crystal; space group; method; magnetic moment [μB/formula unit]
AuGaTe2; I-42d; DFT (PBEsol); 0.00
TiMnTe4; C2/m; MS1; 3.31